Computed values

Within DFT-PBEsol, SiWS5 [I4mm, tetragonal] is found to have a cell volume V (Z = 2) of 400.9 Å³ and a volume per atom of 28.64 Å³. Within r2SCAN+U, BeMnSiO4 [I2_12_12_1, orthorhombic] is found to have a cell volume V (28 atoms) of 271.6 Å³ and a volume per atom of 9.700 Å³. Within MACE-MPA-0 (machine-learned potential), Rh4Fe [I4/m, tetragonal] (remark: not the ground state) is found to have a cell volume V of 138.4 Å³ and a number of atoms in the cell of 10. Within DFT-r2SCAN, Ba2SrCaP2O [Immm] is found to have a cell volume V of 381.1 Å³ and a number of formula units Z of 2. Within DFT-r2SCAN, Co6Ge2B [Amm2, orthorhombic] is found to have a cell volume V (Z = 2) of 192.6 Å³. LiNbCoAl [F-43m, cubic] was studied in PET-OMat-S (machine-learned potential), where its cell volume V equals 212.6 Å³ and its number of atoms in the cell equals 16. YNi2B2C [I4/mmm, tetragonal] was studied in PBE+D3, where its cell volume V equals 127.3 Å³, its number of formula units Z equals 2 and its volume per atom equals 10.61 Å³. InGa2P2Sb [I-4m2] was studied in DFT-PBEsol, where its cell volume V equals 294.3 Å³ and its number of formula units Z equals 2. Sn2SSe [R-3m, rhombohedral] was studied in DFT (LDA), where its cell volume V (hexagonal axes) equals 292.4 Å³, its number of formula units Z equals 3 and its volume per atom equals 24.36 Å³. CoTi [Pm-3m, cubic] was studied in DFT-PBE, where its cell volume V (2 atoms) equals 26.61 Å³ and its volume per atom equals 13.30 Å³. wurtzite BP [P6_3mc, hexagonal] was studied in DFT-HSE06, where its cell volume V (Z = 2) equals 46.32 Å³. Within DFT (LDA), FeRh3Ni3 [I4mm, tetragonal] is found to have a cell volume V of 162.0 Å³ and a number of atoms in the cell of 14. W4S5Te3 [Pm, monoclinic] was studied in vdW-DF-cx, where its cell volume V equals 246.7 Å³ and its number of formula units Z equals 1. LaNiGe2Sn [I4mm, tetragonal] was studied in PET-OMat-S (machine-learned potential), where its cell volume V (Z = 2) equals 209.4 Å³. Within DFT-PBEsol, YCuZnGa2 [I4mm] is found to have a cell volume V (10 atoms) of 171.8 Å³. Within MS0, SnGeSi2O8 [Immm, orthorhombic] is found to have a cell volume V of 222.2 Å³, a number of formula units Z of 2 and a volume per atom of 9.258 Å³. Ba2Rh2SnSi [P4mm, tetragonal] was studied in r2SCAN+rVV10, where its cell volume V equals 176.9 Å³, its number of atoms in the cell equals 6 and its volume per atom equals 29.48 Å³. Within DFT-r2SCAN, Sn2N2S [P6_3/mmc, hexagonal] is found to have a cell volume V of 149.5 Å³ and a number of atoms in the cell of 10. Within r2SCAN+U, ordered inverse spinel Li2FeCl4 is found to have a cell volume V (Z = 4) of 560.8 Å³. Within MACE-MPA-0 (machine-learned potential), LaHg2 [P6/mmm, hexagonal] is found to have a cell volume V (3 atoms) of 80.82 Å³ and a volume per atom of 26.94 Å³. Within r2SCAN+SOC, HfMoSi2C4 [P3m1, trigonal] is found to have a cell volume V of 98.62 Å³ and a number of formula units Z of 1. RbBaAg2Te4 [I4mm, tetragonal] was studied in r2SCAN+rVV10, where its cell volume V equals 507.8 Å³ and its number of formula units Z equals 2. scheelite LuVO4 was studied in r2SCAN+U, where its cell volume V equals 271.7 Å³ and its number of atoms in the cell equals 24. TiTaWRh [F-43m, cubic] was studied in DFT-PBEsol, where its cell volume V (16 atoms) equals 247.3 Å³.